First-principles data

r²SCAN gives CoGaMnRu (R3m) (remark: doubtful) a total spin moment per formula unit of 0.00 μB. r²SCAN+rVV10 gives BiKO₃ (R3̄) a net magnetic moment of 0.00 μB/formula unit. r²SCAN predicts that TiNb2C2 (R-3m) has a magnetic moment of 0.00 μB/formula unit. r²SCAN predicts that TiGeO4 (Cmmm) has a magnetic moment per formula unit of 0.00 μB. r²SCAN+rVV10 gives Cd₃₁RhSe₈Te₂₄ (Cmm2) a M_tot of 0.00 μB per formula unit. r²SCAN predicts that Mn₂PuSe₄ (Cmcm) has a magnetic moment of 14.0 μB/formula unit. r²SCAN predicts that As₂Th (P2₁/m) has a net magnetic moment of 0.00 μB/formula unit. r²SCAN predicts that AgPd₄ (R3̄m) (remark: the magnetic order is undecided) has a net magnetic moment of 1.2 μB/formula unit. HSE06 predicts that spinel Lu₂MgS₄ has a net magnetic moment of 0.00 μB/formula unit. r²SCAN predicts that Ba(ClO3)2 (Fdd2) has a total spin moment per formula unit of 0.00 μB. HSE12s predicts that LaCeCu2Ge2 (P-6m2) (remark: another spin order may be lower) has a net moment per formula unit of 1.04 μB. r²SCAN gives O₃PbTi (Pcca) a M_tot of 0.00 μB per formula unit.